Task: estimate the PET-OMat-S (machine-learned potential) result for MoSn$_{2}$ [I4/mcm, No. 140].
Answer: volume of the unit cell 252.6 Å³ and number of formula units Z 4

Q: What does MACE-MPA-0 (machine-learned potential) give for O6RuSnSr2 [I4/m, No. 87]?
A: The volume of the unit cell is 264.8 Å³ and the number of atoms in the cell is 20.

Q: What does r2SCAN give for CaPdIn$_{2}$ [Cmcm, No. 63]?
A: The volume of the unit cell (16 atoms) is 363.8 Å³.

Q: What does r2SCAN+rVV10 give for TlBiP$_{2}$S$_{6}$ [P2$_{1}$, No. 4]?
A: The volume of the unit cell (20 atoms) is 476.4 Å³.

Task: estimate the r2SCAN result for HfZr2Ni4As4 [Pm].
Answer: volume of the unit cell (11 atoms) 176.2 Å³

Task: estimate the r2SCAN+rVV10 result for BiMgO2Cl [P4mm].
Answer: volume of the unit cell (Z = 1) 88.70 Å³

Q: What does PBEsol give for Al$_{2}$InGaN$_{4}$ [I-4, No. 82]?
A: The volume of the unit cell is 188.6 Å³ and the number of formula units Z is 2.

Task: estimate the PBE0 result for Cs$_{2}$Li$_{2}$MgZnS$_{4}$ [C222, No. 21].
Answer: volume of the unit cell 482.5 Å³ and number of atoms in the cell 20

Task: estimate the LDA result for Au$_{2}$In$_{3}$Sb [P-4m2, No. 115].
Answer: volume of the unit cell (Z = 1) 140.3 Å³

Q: What does PET-OMAD-S (machine-learned potential) give for Heusler HfCu$_{2}$Al [Fm-3m, No. 225]?
A: The volume of the unit cell (Z = 4) is 231.2 Å³ and the volume per atom is 14.45 Å³.

Q: What does PBEsol give for Ga3Al4P6Bi [R3m]?
A: The volume of the unit cell (hexagonal axes, 42 atoms) is 907.1 Å³.

Q: What does r2SCAN give for Li4CaAs2 [R-3m]?
A: The volume of the unit cell (hexagonal axes) is 375.5 Å³, the number of formula units Z is 3 and the volume per atom is 17.88 Å³.

Q: What does r2SCAN+rVV10 give for TcIrB4 [Pmma]?
A: The volume of the unit cell is 108.6 Å³ and the number of atoms in the cell is 12.

Task: estimate the r2SCAN result for LiSrAs [P-6m2, No. 187].
Answer: volume of the unit cell (Z = 7) 502.9 Å³ and volume per atom 23.95 Å³

Q: What does r2SCAN+U give for TiV$_{2}$O$_{7}$ [P-1, No. 2]?
A: The volume of the unit cell is 361.0 Å³ and the number of formula units Z is 2.

Task: estimate the PBEsol result for Mn2Fe3Ni5 [P4/mmm].
Answer: volume of the unit cell 106.5 Å³ and number of formula units Z 1

Task: estimate the LDA result for filled skutterudite LaFe$_{4}$Sb$_{12}$.
Answer: volume of the unit cell 724.2 Å³ and number of atoms in the cell 34

Q: What does r2SCAN give for AuPd$_{3}$ [Cmmm, No. 65]?
A: The volume of the unit cell is 124.5 Å³ and the number of formula units Z is 2.

Task: estimate the SCAN+rVV10 result for rutile-type IrO$_{2}$.
Answer: volume of the unit cell 63.32 Å³ and number of atoms in the cell 6

Q: What does PET-OMat-S (machine-learned potential) give for ZrTi$_{2}$CoSi$_{4}$ [Pm, No. 6]?
A: The volume of the unit cell (Z = 1) is 122.4 Å³ and the volume per atom is 15.30 Å³.

Task: estimate the r2SCAN+rVV10 result for Tl$_{3}$PbZrSe$_{4}$I [P4$_{1}$, No. 76].
Answer: volume of the unit cell (40 atoms) 1230 Å³

Q: What does r2SCAN give for Ti$_{9}$C$_{4}$O$_{2}$ [P-3c1, No. 165]?
A: The volume of the unit cell (30 atoms) is 349.2 Å³.

Task: estimate the EAM (force field) result for AlCu [Pmmn, No. 59] (remark: doubtful: it relaxed to a cell whose proportions differ from the given one's by over 8%).
Answer: volume of the unit cell 58.09 Å³ and number of atoms in the cell 4

Task: estimate the r2SCAN+SOC result for Pt2PdSi [Fmmm].
Answer: volume of the unit cell 463.6 Å³ and number of formula units Z 8